Calculated properties

Compound; Symmetry; System; measured; Theory; Remark; Result
CaCu₄In; F4̄3m; -; -; r2SCAN; -; "crystallographic density D_x 7.32 g/cc; E_hull (compound itself excluded from the hull) 22 meV/atom; cohesive energy per atom 3.53 eV atom⁻¹; N(E_F) 0.45 per eV per atom"
CdHgSTe; P3m1; +1% uniaxial strain along [0001]; -; Stillinger-Weber (force field); without LO-TO splitting; top zone-centre optical mode 328 cm⁻¹
Sr₂ZnN₂; I4/mmm; in the Ca₂ZnN₂ lattice; -; PBE+D3(BJ); -; hole eff. mass (directional harmonic avg.) 0.589 m0
SnO₂; I4̄2d; non-spin-polarized; SnO2 (P42/mnm): formation enthalpy = -137.8 kcal/mol, or -1.992 eV/atom (crystalline oxide); r2SCAN; -; enthalpy of formation -1.4 eV atom⁻¹
ordered Mg₀.₅Cd₀.₅SiP₂; Pc; -; -; HSE06; -; calculated smallest direct band-gap energy E_g,dir 2.49 eV
alpha-NaTiO(PO₄); -; gap: G0W0; -; the Bethe-Salpeter equation (on r2SCAN's bands); -; "E_b^BSE (lowest singlet exciton) 1.629 eV; first bright exciton energy above S_1 349 meV; E(first non-dark singlet) − E(S_1) 0.000 meV; singlet–triplet energy gap ΔE_ST 164.0 meV"
Ac2RuZn; Fm-3m; -; -; r2SCAN; -; calculated energy gap 0.0 eV
MnO film on Ag(100) with a MnO buffer layer; -; -; -; VASP (PBE+U); -; "work function 4.07 eV; ordering energy -19.5 meV; in-plane stress of the film -7.03 N/m; W_sep 0.860 J m⁻²"
MoSi₂P₄; P6₃/mmc; gap: G0W0, wavelength: 808, thickness: 500; -; r2SCAN with independent particles and G0W0's gap; -; "spread in the absorption edge across light polarizations 0.72 eV; optical absorption coefficient α at 808 nm 8.39 per μm; maximum theoretical power conversion efficiency (PCE) of a solar absorber layer 500 nm thick 32.6 %; ε_∞ (IPA) 12.26"
Ac₂SbTe; R3̄m; (101̄4) surface plane; -; r2SCAN; -; "adsorption energy of H from the exchange-correlation functional chosen for this run 0.22 eV; CO adsorption energy with the functional used in this calculation -0.61 eV; atomic hydrogen adsorption energy minus CO adsorption energy from the attempt's density functional 0.83 eV"
Rb3LiBe4As4; P21/m; -; -; HSE06; -; calculated energy gap 1.2 eV
NbSiAs; P4/nmm; -; -; PBE; -; electronic density of states near the Fermi level (within about 0.2 eV) 0.208 states/eV per atom